zinc-blende CdSe, +0.5% uniaxial strain along [110]; DFT-LDA; energy relative to the unstrained cell: 0.101 meV/atom; uniaxial stress, positive in tension: 0.241 GPa
CaF2 (Fm-3m), +1% uniaxial strain along [001]; DFT (PBEsol); energy relative to the unstrained cell: 0.420 meV/atom; uniaxial stress, positive in tension: 1.429 GPa
MoTeSe (R3m), +3% biaxial strain in the (0001) plane, other dimensions held; PBE+D3(BJ); energy relative to the unstrained cell: 21.50 meV/atom; mean in-plane stress, positive in tension: 5.189 GPa
ordered Cd0.5Hg0.5S (No. 156), +1.5% biaxial strain in the (0001) plane; DFT (PBE); energy relative to the unstrained cell: 3.009 meV/atom; mean in-plane stress, positive in tension: 1.299 GPa
B2 AuLu (No. 221), -1.5% biaxial strain in the (001) plane; DFT (r2SCAN) (remark: doubtful); energy relative to the unstrained cell: 4.577 meV/atom
CrW3NbN5 (No. 156), -0.5% biaxial strain in the (0001) plane; PET-OMat-S (machine-learned potential); energy relative to the unstrained cell: 0.914 meV/atom; mean in-plane stress, positive in tension: -2.886 GPa
ordered Na0.5Li0.5NbO3 (No. 146), +2% uniaxial strain along [0001]; PET-OMAD-S+D3(BJ) (machine-learned potential); energy relative to the unstrained cell: 2.375 meV/atom; uniaxial stress, positive in tension: 3.341 GPa
alpha-GeTe (R3m), -3% uniaxial strain along [1-100]; DFT (PBE); energy relative to the unstrained cell: 5.888 meV/atom; uniaxial stress, positive in tension: -1.819 GPa